Al5PdNiZr (No. 107) / r²SCAN / energy above hull 16 meV/atom / cohesive energy 4.71 eV/atom / states at Fermi level 0.22 per eV per atom / unenhanced Sommerfeld coefficient 4.16 mJ/(mol K²) / density 5.36 g/cm³
Ga2CuNi3 (No. 164) / r²SCAN / energy above hull 22 meV/atom / cohesive energy 4.21 eV/atom / states at Fermi level 0.51 per eV per atom / unenhanced Sommerfeld coefficient 7.26 mJ/(mol K²) / density 9.10 g/cm³
In2VCl5Br (I4mm) / PBEsol+DMFT / electronic heat capacity coefficient γ 92.25 mJ/(mol K²)
Ag4Zn3In (Immm) / r²SCAN / energy above hull 65 meV/atom / cohesive energy 2.28 eV/atom / states at Fermi level 0.21 per eV per atom / unenhanced Sommerfeld coefficient 4.00 mJ/(mol K²) / density 9.16 g/cm³
Fe3GaAl2 (P4/mmm) / PBEsol+DMFT / electronic heat capacity coefficient γ 36.654 mJ/(mol K²)
amorphous tantalum-silicon-nitrogen (50 at.% Ta, 20 at.% Si and 30 at.% N) / r²SCAN (remark: a learned potential made the glass) / states at Fermi level 0.36 per eV per atom / bare Sommerfeld coefficient 1.03 ×10⁻⁴ k_B/K per atom
Pt5CaGe2 (No. 71) / r²SCAN / energy above hull 13 meV/atom / cohesive energy 5.45 eV/atom / states at Fermi level 0.31 per eV per atom / unenhanced Sommerfeld coefficient 5.92 mJ/(mol K²) / density 13.96 g/cm³ / formation energy with spin-orbit coupling -0.637 eV/atom
Fe4DySi2 (No. 58) / r²SCAN / energy above hull 21 meV/atom / states at Fermi level 0.42 per eV per atom / unenhanced Sommerfeld coefficient 6.93 mJ/(mol K²) / density 7.40 g/cm³ / net moment without 4f moments 9.14 μB per formula unit
ordered HgTe0.25Se0.5S0.25 (No. 121) / r2SCAN+rVV10 / energy above hull 30 meV/atom / cohesive energy 1.94 eV/atom / states at Fermi level 0.006 per eV per atom / unenhanced Sommerfeld coefficient 0.028 mJ/(mol K²) / density 7.90 g/cm³ / formation energy with spin-orbit coupling -0.211 eV/atom
Ga2Zn5Y (No. 71) / r²SCAN / energy above hull 63 meV/atom / cohesive energy 2.42 eV/atom / states at Fermi level 0.27 per eV per atom / unenhanced Sommerfeld coefficient 5.12 mJ/(mol K²) / density 6.82 g/cm³
SrPt2Bi2 (P21/m) / r2SCAN+rVV10 / energy above hull 25 meV/atom / cohesive energy 4.47 eV/atom / states at Fermi level 0.40 per eV per atom / unenhanced Sommerfeld coefficient 4.75 mJ/(mol K²) / density 11.81 g/cm³ / formation energy with spin-orbit coupling -0.531 eV/atom
Rh4ZrCa3 (No. 123) / r²SCAN / energy above hull 59 meV/atom / cohesive energy 4.71 eV/atom / states at Fermi level 0.38 per eV per atom / unenhanced Sommerfeld coefficient 7.28 mJ/(mol K²) / density 6.77 g/cm³
amorphous C80H20 at 2.796 g/cm³ / r2SCAN+rVV10 (remark: a learned potential made the glass; the glass is under strong stress) / vibrational entropy at 300 K 0.414 k_B per atom / zero-point energy 206 meV/atom
CsHf2N3 (P-3m1) / r2SCAN, harmonic / ratio of the lowest phonon gap's upper edge to its lower (1 if there is no gap) by r2SCAN 1 / zero-point energy by r2SCAN 57.0 meV per atom / vibrational entropy at 298 K by r2SCAN 148.2 J/(mol K)
Au2Rb6OF (No. 166) / r2SCAN+rVV10 / energy above hull 18 meV/atom / cohesive energy 2.65 eV/atom / states at Fermi level 0.39 per eV per atom / unenhanced Sommerfeld coefficient 9.1 mJ/(mol K²) / density 4.86 g/cm³ / formation energy with spin-orbit coupling -0.991 eV/atom
Ba2SnGe (Amm2) / r²SCAN / energy above hull 17 meV/atom / cohesive energy 3.57 eV/atom / states at Fermi level 0.25 per eV per atom / unenhanced Sommerfeld coefficient 2.36 mJ/(mol K²) / density 5.29 g/cm³ / formation energy with spin-orbit coupling -0.767 eV/atom
VSc3C3 (No. 63) / r²SCAN / energy above hull 63 meV/atom / cohesive energy 6.25 eV/atom / states at Fermi level 0.09 per eV per atom / unenhanced Sommerfeld coefficient 1.54 mJ/(mol K²) / density 3.82 g/cm³
BaYMn2O5 (P4/mmm) / r2SCAN+U / energy above hull 0.0 meV/atom / states at Fermi level 0.08 per eV per atom / unenhanced Sommerfeld coefficient 1.80 mJ/(mol K²) / density 5.88 g/cm³
gallium antimonate (GaSbO4) (No. 65) / r²SCAN / vibrational entropy (50 K) 3.6 J/(mol K) / vibrational entropy (100 K) 18.6 J/(mol K) / vibrational entropy (200 K) 59.4 J/(mol K) / vibrational entropy (298 K) 97.2 J/(mol K) / vibrational entropy (600 K) 183.6 J/(mol K) / vibrational entropy (1000 K) 255.6 J/(mol K)
triclinic W2La2O9 / r²SCAN / isochoric heat capacity (50 K) 52 J/(mol K) / isochoric heat capacity (100 K) 118 J/(mol K) / isochoric heat capacity (200 K) 202 J/(mol K) / isochoric heat capacity (298 K) 247 J/(mol K) / isochoric heat capacity (600 K) 299 J/(mol K) / isochoric heat capacity (1000 K) 315 J/(mol K)
CrTiAsO6 (P-31c) / r2SCAN+U / isochoric heat capacity (50 K) 9.9 J/(mol K) / isochoric heat capacity (100 K) 42.3 J/(mol K) / isochoric heat capacity (200 K) 112.5 J/(mol K) / isochoric heat capacity (298 K) 156.6 J/(mol K) / isochoric heat capacity (600 K) 203.4 J/(mol K) / isochoric heat capacity (1000 K) 216.0 J/(mol K)
PuFr2O5 (No. 123) / r2SCAN+U / energy above hull 89 meV/atom / states at Fermi level 0.48 per eV per atom / unenhanced Sommerfeld coefficient 9.04 mJ/(mol K²) / density 6.32 g/cm³ / states at Fermi level with spin-orbit coupling 0.31 per eV per atom
Mn3B4 (Immm) / PBEsol+DMFT / electronic heat capacity coefficient γ 101.50 mJ/(mol K²)
Ni2NbSi (No. 225) / PBEsol+DMFT / electronic heat capacity coefficient γ 5.216 mJ/(mol K²)
Al5GaP6 (No. 21) / GGA-PBEsol / lowest optical phonon at the zone centre (negative if imaginary) 108.2 cm⁻¹ / mean linear thermal expansion coefficient at 300 K 3.159 10⁻⁶/K / mean Grüneisen parameter at 300 K 0.485 / heat capacity at constant pressure at 300 K 250.3 J/(mol K) / entropy at 298.15 K 264.2 J/(mol K)
RuNbAs (No. 216) / PET-OMAD-S (machine-learned potential) / lowest optical phonon at the zone centre (negative if imaginary) 195.9 cm⁻¹ / mean linear thermal expansion coefficient at 300 K 7.514 10⁻⁶/K / mean Grüneisen parameter at 300 K 1.792 / heat capacity at constant pressure at 300 K 70.38 J/(mol K) / entropy at 298.15 K 87.96 J/(mol K)
SnZr6Sb2 (No. 189) / r²SCAN / energy above hull 23 meV/atom / cohesive energy 5.39 eV/atom / states at Fermi level 0.27 per eV per atom / unenhanced Sommerfeld coefficient 5.76 mJ/(mol K²) / density 7.32 g/cm³ / formation energy with spin-orbit coupling -0.665 eV/atom
TaNb (Cmmm) / PET-OMAD-S (machine-learned potential) / lowest optical phonon at the zone centre (negative if imaginary) 96.67 cm⁻¹ / mean linear thermal expansion coefficient at 300 K 7.769 10⁻⁶/K / mean Grüneisen parameter at 300 K 1.646 / heat capacity at constant pressure at 300 K 48.90 J/(mol K) / entropy at 298.15 K 80.88 J/(mol K)
Mn2AgAu9 (P4/mmm) / r²SCAN / energy above hull 26 meV/atom / cohesive energy 3.50 eV/atom / states at Fermi level 0.35 per eV per atom / unenhanced Sommerfeld coefficient 10.0 mJ/(mol K²) / density 16.03 g/cm³ / formation energy with spin-orbit coupling -0.161 eV/atom
NiCu2Zn3 (P4/mmm) / r²SCAN / energy above hull 7 meV/atom / cohesive energy 2.96 eV/atom / states at Fermi level 0.33 per eV per atom / unenhanced Sommerfeld coefficient 4.68 mJ/(mol K²) / density 8.69 g/cm³
AlGaInAs3 (No. 8) / r²SCAN / lowest optical phonon at the zone centre (negative if imaginary) 66.65 cm⁻¹ / mean linear thermal expansion coefficient at 300 K 5.087 10⁻⁶/K / mean Grüneisen parameter at 300 K 0.672 / heat capacity at constant pressure at 300 K 138.30 J/(mol K) / entropy at 298.15 K 195.84 J/(mol K)
Ga2Ti4VTa (No. 139), ε_biax = -1% in the (001) plane / PBEsol+DMFT / electronic heat capacity coefficient γ 59.816 mJ/(mol K²)